[strained cells' levels (r2SCAN, without spin-orbit coupling)] Ba3Th3Au6Sb8 [R3], temperature: 300, bands: hse06, carriers: holes, doping: 19: deformation potential constant for holes = 0.8 eV
[strained cells' levels (r2SCAN, without spin-orbit coupling)] beryllium telluride [P6₃mc]: deformation potential constant for holes = 2.7 eV